r2SCAN+rVV10 run on Li(O2)4 (R-3m) finished: vib. entropy (50 K) = 21.6 J/(mol K), vib. entropy (100 K) = 75.6 J/(mol K), vib. entropy (200 K) = 171.0 J/(mol K), vib. entropy (298 K) = 238.5 J/(mol K), vib. entropy (600 K) = 371.7 J/(mol K), vib. entropy (1000 K) = 477.9 J/(mol K)
r2SCAN+rVV10 run on BiHfSe (P3m1) finished: energy above the hull (EAH) = 97 meV per atom, crystal binding energy relative to isolated atoms = 4.80 eV per atom, DOS at the Fermi level = 0.43 per eV per atom, γ_bare = 3.06 mJ/(mol K²), volumetric mass density = 9.61 g/cm3, DFT+SOC formation energy = -0.823 eV per atom
r2SCAN+rVV10 run on YCu2Sb2O4Se2 (I4/mmm) finished: energy above the hull (EAH) = 10 meV per atom, crystal binding energy relative to isolated atoms = 4.75 eV per atom, DOS at the Fermi level = 0.18 per eV per atom, γ_bare = 4.7 mJ/(mol K²), volumetric mass density = 6.54 g/cm3, DFT+SOC formation energy = -1.558 eV per atom
r2SCAN, harmonic run on Ba2Sn2Bi (Cmmm) finished: first phonon band gap edge ratio from r2SCAN (upper/lower, 1 when there is no gap) = 1.28, r2SCAN ZPE = 14.2 meV per atom, S_vib(298 K, r2SCAN) = 262.5 J/(mol K)